{"formula": "SrMgSn2Cl8", "sg": "P2/m", "xc": "r2SCAN+rVV10", "mean atomic volume [Å³/atom]": 28.1}
{"formula": "orthorhombic Al4BaS7", "sg": "Pmn2_1, No. 31", "case": "S-on-Al antisite (S_Al), 4b (0.25 0.18 0.42), allowed μi giving the lowest defect E_form", "xc": "r2SCAN with HSE06 band edges", "remark": "further charges may be stable", "formation energy E_f of the defect with charge +3 for a Fermi level at the top of the valence band [eV]": -0.07, "formation energy E_f of the defect with charge +2 for a Fermi level at the top of the valence band [eV]": 0.44, "formation energy E_f of the defect with charge +1 for a Fermi level at the top of the valence band [eV]": 0.97, "formation energy E_f of the defect with charge 0 for a Fermi level at the top of the valence band [eV]": 2.03, "formation energy E_f of the defect with charge -1 for a Fermi level at the top of the valence band [eV]": 3.49, "formation energy E_f of the defect with charge -2 for a Fermi level at the top of the valence band [eV]": 6.15}
{"formula": "tetragonal PtFe5", "sg": "P4/mmm, No. 123", "xc": "DFT-r2SCAN", "d ln M/d ln V": 0.48, "bulk modulus (K) [GPa]": 188}
{"formula": "trigonal NbFe3Ba3Si2O14", "sg": "P321, No. 150", "xc": "r2SCAN+U", "modulus of rigidity [GPa]": 39.4, "Young's modulus of elasticity [GPa]": 103, "ν": 0.31, "ρ [g/cc]": 4.73, "bulk modulus (K) [GPa]": 90.2, "A^U": 0.34}